Calculated properties

r2SCAN+rVV10 run on PbMgCdCl6 (space group P-31c, No. 163) finished: E_hull = 27 meV per atom, E_coh = 3.25 eV per atom, volumetric mass density = 3.98 g/cm3, formation energy with SOC = -1.643 eV per atom
DFT-r2SCAN run on zinc tantalate (space group Imm2, No. 44) finished: E_hull = 47 meV per atom, E_coh = 6.57 eV per atom, volumetric mass density = 8.01 g/cm3, formation energy with SOC = -2.743 eV per atom
r2SCAN+rVV10 run on GaOF (space group Pmmn, No. 59) finished: E_hull = 64 meV per atom, E_coh = 4.69 eV per atom, volumetric mass density = 5.46 g/cm3
r2SCAN+rVV10 run on C22H18 (space group P-1) finished: E_hull = 203 meV per atom, E_coh = 5.23 eV per atom, volumetric mass density = 1.32 g/cm3
DFT-r2SCAN run on NaSr2LaTi4O12 (space group P-42m, No. 111) finished: E_hull = 14 meV per atom, E_coh = 6.45 eV per atom, volumetric mass density = 5.10 g/cm3
DFT-r2SCAN run on Na2BaRuF8 (space group P2/m) finished: E_hull = 73 meV per atom, E_coh = 4.33 eV per atom, volumetric mass density = 3.90 g/cm3
r2SCAN+U run on Li4Ni3SnO8 (space group C2/m) finished: E_hull = 23 meV per atom, volumetric mass density = 5.15 g/cm3, formation energy with SOC = -1.686 eV per atom
r2SCAN+rVV10 run on SrAgBiS3 (space group P21/m, No. 11) finished: E_hull = 41 meV per atom, E_coh = 3.83 eV per atom, volumetric mass density = 5.69 g/cm3, formation energy with SOC = -0.956 eV per atom